Crystal & Symmetry & Method & Result \\
\hline
orthorhombic Sc3AgGa & Cmcm & r2SCAN & volume of the conventional unit cell 411.6 Å³; number of atoms in the cell 20 \\
BaMnSn & P4/nmm & optPBE-vdW & volume of the conventional unit cell (6 atoms) 183.7 Å³; volume per atom 30.62 Å³ \\
cubic TaPtCuZn & F-43m & PET-OMAD-S (machine-learned potential) & volume of the conventional unit cell 231.5 Å³; number of formula units Z 4 \\
cementite-type Co3C & - & r2SCAN & volume of the conventional unit cell 144.3 Å³; number of formula units Z 4 \\
Ba8Hf7TiO24 & C2/m & r2SCAN & volume of the conventional unit cell 1147 Å³; number of atoms in the cell 80; volume per atom 14.34 Å³ \\
hexagonal GaTe & P63/mmc & r²SCAN+D3(BJ) & volume of the conventional unit cell (8 atoms) 243.8 Å³ \\
orthorhombic BaIrRhB2 & F222 & BEEF-vdW & volume of the conventional unit cell (Z = 4) 356.8 Å³; volume per atom 17.84 Å³ \\
tetragonal GdCu2Sn2 & P4/nmm & r2SCAN & volume of the conventional unit cell (10 atoms) 204.2 Å³ \\